According to r2SCAN, TaCoTe$_2$ (P2$_1$/c, no. 14) has a mass per unit volume of 8.55 g/cm3, a cohesive energy of 4.61 eV/atom and a density of states at the Fermi energy of 0.18 per eV per atom. According to r2SCAN, BaSi2B2O8 (P-3) has a mass per unit volume of 3.61 g/cm3 and a cohesive energy of 6.56 eV/atom. At the r2SCAN level, Rb5AuSn4 (P-1) shows a mass per unit volume of 4.05 g/cm3, a signed distance to the hull of all other phases (positive above) of 29 meV atom⁻¹ and a cohesive energy of 2.36 eV/atom. According to PBEsol, lithium barium fluoride (Pm$\bar{3}$m, no. 221) (+2% [001] uniaxial strain) has a mass per unit volume of 5.349 g/cm3, a mean nearest-neighbor separation of 2.141 Å, a shortest F–X distance (X in the first shell) of 1.968 Å, a longest F bond length in the first coordination shell of 2.017 Å and an average lateral strain of -0.491 %. Measurements on unstrained LiBaF3 (Pm-3m) find a density of 5.2 g/cm³. At the PBEsol level, Cs2RbIrO6 (Fm-3m) shows a mass per unit volume of 5.64 g/cm3. At the r2SCAN level, InZnLi$_3$S$_4$ (Pmn2$_1$, no. 31) shows a mass per unit volume of 3.17 g/cm3, a signed distance to the hull of all other phases (positive above) of 62 meV atom⁻¹ and a cohesive energy of 3.43 eV/atom. At the r2SCAN level, AlIrRuFe$_2$ (I4mm, no. 107) shows a mass per unit volume of 11.01 g/cm3, a signed distance to the hull of all other phases (positive above) of 54 meV atom⁻¹, a cohesive energy of 5.67 eV/atom and a density of states at the Fermi energy of 0.44 per eV per atom. At the r2SCAN level, CsNbF6 (R-3) shows a mass per unit volume of 3.90 g/cm3 and a cohesive energy of 4.98 eV/atom. At the r2SCAN level, PtSiS (Pbca) shows a mass per unit volume of 8.50 g/cm3 and a cohesive energy of 5.26 eV/atom. At the r2SCAN+U level, LiNiCrF6 (P42nm) shows a mass per unit volume of 4.00 g/cm3 and a signed distance to the hull of all other phases (positive above) of -15 meV atom⁻¹. According to r2SCAN+rVV10, Na3Mn2ZnP3 (P3m1) has a mass per unit volume of 3.10 g/cm3, a cohesive energy of 3.01 eV/atom and a density of states at the Fermi energy of 0.045 per eV per atom. At the r2SCAN+U level, Ba3Mn2O8 (R-3m) shows a mass per unit volume of 5.33 g/cm3 and a signed distance to the hull of all other phases (positive above) of 1 meV atom⁻¹. Experiment gives it a density of 5.25 g/cm³.